{"compound": "(001)-oriented orthorhombic Nb3B4 surface", "space_group": "Immm, orthorhombic", "method": "r²SCAN", "surface energy σ [J m⁻²]": 3.21}
{"compound": "La2Pt6SiB", "space_group": "I4mm", "method": "r²SCAN", "remark": "metallic, and in good metals electrons carry most of the heat", "bulk/shear modulus ratio": 2.89, "speed of longitudinal sound waves [km s⁻¹]": 4.14, "transverse acoustic velocity [km s⁻¹]": 2.01, "Debye-averaged speed of sound [km s⁻¹]": 2.26, "Debye temperature [K]": 258, "minimum lattice thermal conductivity [W/(m·K)]": 0.67}
{"compound": "orthorhombic IrAsS", "space_group": "Pmn2_1, orthorhombic", "method": "r²SCAN", "calculated energy band gap [eV]": 1.13}
{"compound": "hexagonal Co5Al", "space_group": "P-62m, hexagonal", "method": "r²SCAN", "compression modulus [GPa]": 203}
{"compound": "Y4ScAl2", "space_group": "R-3m", "method": "r²SCAN", "plasma energy [eV]": 2.62, "RMS Fermi velocity [×10⁵ m/s]": 2.61, "interconnect figure of merit ρλ [×10⁻¹⁶ Ω m²]": 20.3, "minimum plasma frequency [eV]": 2.47, "max. plasma freq. [eV]": 2.89, "resistivity × MFP along the best axis [×10⁻¹⁶ Ω m²]": 17.8}
{"compound": "orthorhombic Ba2Ge2Bi", "space_group": "Cmmm, orthorhombic", "method": "r2SCAN+rVV10", "wavelength at the reflectance minimum [nm]": 620, "reflectivity at the bottom of the spectral dip [%]": 38}
{"compound": "tetragonal CaCd2Ag2", "space_group": "I4/mmm, tetragonal", "system": "on the lattice of CaAu2Ag2", "method": "GGA-PBEsol", "electronic density of states near the Fermi level (within about 0.2 eV) [states/eV per atom]": 0.454, "free-carrier plasma energy averaged over all directions [eV]": 6.475, "Drude plasma frequency for light polarized in the basal plane [eV]": 6.325, "c-axis Drude plasma frequency [eV]": 6.767, "direction-averaged resistivity scaling figure of merit (ρ0λ) [10⁻¹⁶ Ω m²]": 10.63, "resistivity–mean free path product in the basal plane [10⁻¹⁶ Ω m²]": 10.93}
{"compound": "tetragonal KNaTl2Cl8", "space_group": "I-4, tetragonal", "method": "HSE", "calculated Eg^dir [eV]": 3.46, "calculated band gap with SOC [eV]": 3.45, "calculated minimum direct band gap with spin-orbit coupling [eV]": 3.45}
{"compound": "orthorhombic K2PdS2", "space_group": "Immm, orthorhombic", "system": "at 300 K", "method": "r²SCAN", "v_median of heat carriers along the axis of largest κ [km s⁻¹]": 2.2, "median relaxation time τ of the heat carriers in the direction of maximum thermal conductivity [ps]": 4.9}
{"compound": "β-V2O5", "space_group": "P2_1/m, monoclinic", "method": "r2SCAN+rVV10 and r2SCAN", "electron polaron coupling constant α": 2.11, "electron polaron binding energy Ep [meV]": 169, "polaronic electron mass [m_e]": 2.1, "dimensionless Fröhlich hole–phonon coupling constant": 2.97, "hole polaron binding energy [meV]": 248, "hole-polaron mass m_pol [m_e]": 5.8}
{"compound": "triclinic C14H18Cl2N2Pd", "space_group": "P-1, triclinic", "method": "r2SCAN+rVV10", "elastic tensor component C45 [GPa]": -1.9, "elastic tensor component C46 [GPa]": 0.1, "elastic tensor component C56 [GPa]": 0.7}
{"compound": "monoclinic Cu3Ga7Se12", "space_group": "Cm, monoclinic", "method": "r²SCAN", "average Cu Bader charge [e]": 0.41, "average Ga Bader charge [e]": 1.05, "average Se Bader charge [e]": -0.72}